{"formula": "Al4PAs2Sb", "sg": "Amm2", "xc": "vdW-DF2", "unit cell volume (16 atoms) [Å³]": 419.8}
{"formula": "HfZrN2O", "sg": "I4mm, No. 107", "xc": "MS-B86bl", "unit cell volume (Z = 2) [Å³]": 176.0}
{"formula": "FeO(OH)·H2O", "sg": "Cm, No. 8", "xc": "r2SCAN+U+rVV10", "unit cell volume [Å³]": 107.4, "number of atoms in the cell": 14}
{"formula": "Mg2Co3Cu3C2", "sg": "P-4m2", "xc": "GGA-PBEsol", "unit cell volume [Å³]": 110.4, "number of atoms in the cell": 10, "volume per atom [Å³]": 11.04}
{"formula": "TaReAl10", "sg": "P312, No. 149", "xc": "GGA-PBEsol", "unit cell volume (12 atoms) [Å³]": 184.0}
{"formula": "MgIn5", "sg": "C2/m, No. 12", "xc": "r²SCAN", "unit cell volume (Z = 2) [Å³]": 301.3}
{"formula": "Ni2Te", "sg": "P4/nmm, No. 129", "xc": "r²SCAN", "unit cell volume (Z = 2) [Å³]": 88.44}
{"formula": "Nd11Au4In9", "sg": "Cmmm", "xc": "r²SCAN", "unit cell volume (Z = 2) [Å³]": 1312}
{"formula": "Zr2Ti5Co2Zn", "sg": "P4/mbm, No. 127", "xc": "r²SCAN", "unit cell volume [Å³]": 333.0, "number of atoms in the cell": 20}
{"formula": "NbCu2", "sg": "P63/mmc", "xc": "r²SCAN", "unit cell volume [Å³]": 162.6, "number of formula units Z": 4}
{"formula": "ScGaN2", "sg": "P3m1", "xc": "GGA-PBE", "unit cell volume (4 atoms) [Å³]": 52.91}
{"formula": "galena (PbS)", "xc": "GGA-PBE", "unit cell volume (Z = 4) [Å³]": 216.1}
{"formula": "Mo3Co3Ag2", "sg": "Pmm2", "xc": "r²SCAN", "remark": "doubtful", "unit cell volume [Å³]": 115.4, "number of atoms in the cell": 8}
{"formula": "Hf2OsIn3", "sg": "P63/mmc", "xc": "MS0", "unit cell volume [Å³]": 234.3, "number of atoms in the cell": 12}
{"formula": "BaSrAgSb", "sg": "F-43m", "xc": "r2SCAN+rVV10", "unit cell volume (Z = 4) [Å³]": 528.0}
{"formula": "ScGa2", "sg": "P6/mmm, No. 191", "xc": "GGA-PBEsol", "unit cell volume (3 atoms) [Å³]": 51.32, "volume per atom [Å³]": 17.11}
{"formula": "Pt6Ag5", "sg": "C2/m, No. 12", "xc": "GGA-PBEsol", "unit cell volume (Z = 2) [Å³]": 343.7}
{"formula": "MgS", "sg": "P4_2/mnm, No. 136", "xc": "GGA-PBEsol", "unit cell volume (8 atoms) [Å³]": 188.3}
{"formula": "NaLiS2", "sg": "P3m1", "xc": "MACE-MPA-0+D3(BJ) (machine-learned potential)", "unit cell volume [Å³]": 295.4, "number of atoms in the cell": 16, "volume per atom [Å³]": 18.46}
{"formula": "K4CdZnSn2", "sg": "C2/m, No. 12", "xc": "MACE-MPA-0 (machine-learned potential)", "unit cell volume (16 atoms) [Å³]": 592.2}
{"formula": "BaCaCdAg", "sg": "Amm2", "xc": "r²SCAN", "unit cell volume [Å³]": 271.0, "number of atoms in the cell": 8}
{"formula": "LaRhIn2", "sg": "Cmcm", "xc": "GGA-PBE", "unit cell volume (16 atoms) [Å³]": 378.2}
{"formula": "C4F12O5Sb2", "sg": "C2/c, No. 15", "xc": "PET-MAD-S 1.6+D3(BJ) (machine-learned potential)", "unit cell volume (92 atoms) [Å³]": 1256, "volume per atom [Å³]": 13.65}
{"formula": "WMn", "sg": "Cmmm, No. 65", "xc": "PET-OMat-S (machine-learned potential)", "unit cell volume [Å³]": 55.69, "number of atoms in the cell": 4, "volume per atom [Å³]": 13.92}